First-principles data

Compound; Space group; Method; Reflectance at 450 nm [%]; Reflectance at 550 nm [%]; Reflectance at 633 nm [%]; Reflectance at 650 nm [%]
orthorhombic PtPdY2; Pmc21; r²SCAN; 48; 44; 49; 50